First-principles data

We ran r2SCAN+rVV10 on a random solid solution of Hf0.952Mo0.048S2 (P-3m1) and found that its ΔH_f is -1.74 eV atom⁻¹.

We ran r2SCAN on PtV12Si3 (Pmmm) and found that its ΔH_f is -0.51 eV atom⁻¹.

We ran r2SCAN on AuRuBaP (P4/nmm) and found that its ΔH_f is -0.90 eV atom⁻¹.

When Heusler Mn2VAl (Fm-3m) is calculated with PET-OMat (a learned potential that was trained on PBE), at its own relaxed structure and not DFT's, the ΔH_f is -0.32 eV atom⁻¹.

When SrRh2B2N (I4/mmm) is calculated with r2SCAN, the ΔH_f is -0.86 eV atom⁻¹.

When RhMnB (Amm2) is calculated with r2SCAN, the ΔH_f is -0.39 eV atom⁻¹.

We ran SCAN on half-Heusler CdLiP (F-43m) and found that its ΔH_f is -0.56 eV atom⁻¹.

When Ir2TeO6 (P4_2/mnm) is calculated with r2SCAN, the ΔH_f is -0.85 eV atom⁻¹.

When CoSrGe3 (I4mm) is calculated with r2SCAN+rVV10, the ΔH_f is -0.38 eV atom⁻¹.

We ran r2SCAN on IrNiV (Cm) and found that its ΔH_f is -0.39 eV atom⁻¹.

When BiMgSbF12 (P1) is calculated with LDA (remark: doubtful: it includes the strain energy of another functional's geometry), the ΔH_f is -2.56 eV atom⁻¹.

When Tb2SmPmN4 (P2/m) is calculated with r2SCAN, the ΔH_f is -1.81 eV atom⁻¹.

We ran r2SCAN on AlFeMn (P6_3/mmc) and found that its ΔH_f is -0.17 eV atom⁻¹.

When PdSn3 (Cmce) is calculated with r2SCAN, the ΔH_f is -0.20 eV atom⁻¹.

We ran r2SCAN+rVV10 on Ac3PmCs4S8 (R-3m) and found that its ΔH_f is -2.17 eV atom⁻¹.

When Sr27Se20S6 (R-3m) is calculated with r2SCANh, the ΔH_f is -2.38 eV atom⁻¹.